First-principles data

r2SCAN gives orthorhombic MoN [No. 62] a conventional cell volume of 80.45 Å³ and a number of formula units Z of 4.

r2SCAN gives Th4U3Tc3 [P63mc] a conventional cell volume (20 atoms) of 502.2 Å³.

PET-OMAD-S (machine-learned potential) gives antifluorite K2Se a conventional cell volume of 441.1 Å³ and a number of atoms in the cell of 12.

rVV10 predicts that trigonal GeS [No. 156] has a conventional cell volume (Z = 1) of 47.81 Å³ and a volume per atom of 23.91 Å³.

r²SCAN+rVV10 predicts that CuAsF5 [P21] has a conventional cell volume of 378.0 Å³ and a number of atoms in the cell of 28.

PET-OMAD-S (machine-learned potential) predicts that monoclinic Ca2MoO5 [No. 5] has a conventional cell volume (16 atoms) of 236.7 Å³.

r2SCAN gives BaSrAuGe3 [Fmmm] a conventional cell volume of 1274 Å³ and a number of atoms in the cell of 48.

r2SCAN gives trigonal RbCu3O2 [No. 164] a conventional cell volume (6 atoms) of 116.7 Å³.

PBEsol predicts that monoclinic Y3Ga2Ge2 [No. 12] has a conventional cell volume (Z = 2) of 300.1 Å³.

MACE-MPA-0 (machine-learned potential) gives SrBaRu2O6 [Fm-3m] a conventional cell volume of 521.0 Å³ and a number of atoms in the cell of 40.

PET-OMat-S+D3(BJ) (machine-learned potential) predicts that triclinic YTaBr5Cl3 [No. 1] has a conventional cell volume (Z = 1) of 312.3 Å³.

BEEF-vdW predicts that tetragonal Ni2C [No. 140] has a conventional cell volume (Z = 4) of 106.7 Å³.

PBEsol gives rhombohedral Sr4Te3 [No. 166] a conventional cell volume (hexagonal axes) of 830.0 Å³, a number of formula units Z of 3 and a volume per atom of 39.52 Å³.

PET-OMat-S (machine-learned potential) gives orthorhombic Fe4Si7Ge [No. 44] a conventional cell volume of 362.6 Å³, a number of formula units Z of 2 and a volume per atom of 15.11 Å³.

r2SCAN gives rhombohedral BC2N [No. 160] a conventional cell volume (hexagonal axes) of 69.84 Å³, a number of atoms in the cell of 12 and a volume per atom of 5.820 Å³.

HSE06 predicts that cubic Ca6Ga2O [No. 225] has a conventional cell volume (Z = 4) of 944.9 Å³.

GFN1-xTB (tight binding) gives hexagonal W2MoSe6 [No. 187] (remark: doubtful: it relaxed to a cell whose proportions differ from the given one's by over 8%) a conventional cell volume (9 atoms) of 177.2 Å³.

LAK predicts that rhombohedral BaSrPBr [No. 160] has a conventional cell volume (hexagonal axes) of 424.0 Å³ and a number of formula units Z of 3.

PBEsol predicts that Ca3VCAs2 [P-6m2] has a conventional cell volume of 150.9 Å³, a number of formula units Z of 1 and a volume per atom of 21.56 Å³.

MACE-MPA-0 (machine-learned potential) predicts that orthorhombic RhAl7 [No. 47] has a conventional cell volume (8 atoms) of 124.0 Å³.

PBEsol predicts that Ba2PdO4 [Cmmm] has a conventional cell volume of 269.7 Å³, a number of formula units Z of 2 and a volume per atom of 19.26 Å³.

r2SCAN predicts that trigonal AlGa2As3 [No. 156] has a conventional cell volume (Z = 1) of 136.9 Å³.

r2SCAN gives tetragonal Ti6Al2N [No. 139] a conventional cell volume of 271.6 Å³ and a number of formula units Z of 2.

HISS gives Ag3TeO4F [P-43m] a conventional cell volume of 144.6 Å³ and a number of formula units Z of 1.